- BaScZn4 in Pmmm: HSE cell volume V (6 atoms) 132.7 Å³, volume per atom 22.11 Å³
- Pt<sub>2</sub>NiGe in #140: GGA-PBE unit cell volume 229.6 Å³, number of formula units Z 4
- InGaNAs in #156: PET-OMat-S (machine-learned potential) cell volume (Z = 1) 78.07 Å³
- WN in P63/mmc: LDA volume of the conventional unit cell 77.96 Å³, number of atoms in the cell 8
- Ag<sub>2</sub>VO<sub>2</sub>(PO<sub>4</sub>) (SVPO) in #12: r2SCAN+rVV10 conventional cell volume (40 atoms) 476.4 Å³
- GeSi<sub>5</sub>N<sub>8</sub> in #166: GFN1-xTB (tight binding) unit cell volume (hexagonal axes) 386.5 Å³, number of formula units Z 3
- Zr<sub>2</sub>PdNiZn<sub>2</sub>In<sub>2</sub> in #115: MACE-MPA-0 (machine-learned potential) cell volume (8 atoms) 138.7 Å³
- Ge<sub>3</sub>Sn in #186: GFN1-xTB (tight binding) conventional cell volume 209.2 Å³, number of formula units Z 2
- Cr<sub>4</sub>BC in #43: r²SCAN volume of the conventional unit cell 430.9 Å³, number of formula units Z 8, volume per atom 8.976 Å³
- Hf<sub>4</sub>Ni<sub>4</sub>BiSb<sub>3</sub> in #11: rVV10 unit cell volume (24 atoms) 524.3 Å³
- FeCoNi3 in Cmcm: GGA-PBEsol unit cell volume 211.0 Å³, number of atoms in the cell 20, volume per atom 10.55 Å³
- zinc-blende titanium(IV) carbide in #216: GGA-PBE conventional cell volume 105.7 Å³, number of atoms in the cell 8
- Ca<sub>2</sub>ZnCrN<sub>4</sub> in #31: r²SCAN volume of the unit cell 211.5 Å³, number of atoms in the cell 16, volume per atom 13.22 Å³
- TaInN<sub>2</sub> in #156: MACE-MPA-0 (machine-learned potential) (remark: doubtful: it relaxed to a cell whose proportions differ from the given one's by over 8%) volume of the conventional unit cell (Z = 1) 77.94 Å³
- TaMo<sub>5</sub>N<sub>9</sub> in #8: r²SCAN volume of the unit cell (60 atoms) 660.0 Å³
- YInScAlO<sub>6</sub> in #146: GGA-PBEsol unit cell volume (hexagonal axes) 341.5 Å³, number of atoms in the cell 30
- Sr<sub>2</sub>SiGeF<sub>2</sub> in #8: HSE conventional cell volume 246.9 Å³, number of atoms in the cell 12
- Mg<sub>3</sub>Zn<sub>3</sub>Y<sub>4</sub>Mn<sub>2</sub> in #139: HSE unit cell volume (24 atoms) 543.2 Å³
- NiWB<sub>2</sub> in #6: LDA unit cell volume (Z = 1) 36.28 Å³
- L11 PtAg in #166: GGA-PBEsol cell volume V (hexagonal axes, 6 atoms) 93.72 Å³, volume per atom 15.62 Å³
- spinel tritin tetranitride in #227: r2SCAN+rVV10 unit-cell volume (Z = 8) 733.0 Å³
- Sr4Ca2SnGeSe8 in C2/m: GGA-PBEsol unit-cell volume 877.8 Å³, number of formula units Z 2
- Sr<sub>2</sub>ZrTiO<sub>6</sub> in #53: vdW-DF2 conventional cell volume 278.4 Å³, number of formula units Z 2
- RuIrAlCu in #156: GGA-PBEsol volume of the unit cell (Z = 1) 53.46 Å³, volume per atom 13.36 Å³
- SnVO2 in P-3: r2SCAN+U+rVV10 cell volume (Z = 6) 397.9 Å³
- Y<sub>5</sub>ScAsS<sub>5</sub> in #1: r²SCAN unit cell volume (12 atoms) 253.8 Å³, volume per atom 21.15 Å³
- MnPtCu<sub>2</sub> in #139: PET-OMat-S (machine-learned potential) cell volume (8 atoms) 107.1 Å³, volume per atom 13.39 Å³
- Na<sub>4</sub>PbNiO<sub>3</sub> in #123: r²SCAN volume of the unit cell (9 atoms) 133.6 Å³, volume per atom 14.84 Å³
- 2H-CuScO2 in P63/mmc: GGA-PBEsol unit cell volume 100.9 Å³, number of formula units Z 2
- C40 VSi2 in P6222: GGA-PBEsol volume of the unit cell 112.2 Å³, number of atoms in the cell 9, volume per atom 12.47 Å³
- CdTe (cadmium(II) telluride): B1WC volume of the unit cell (Z = 4) 272.0 Å³
- MoSi2-type HfPd<sub>2</sub>: r²SCAN unit cell volume 100.7 Å³, number of atoms in the cell 6, volume per atom 16.78 Å³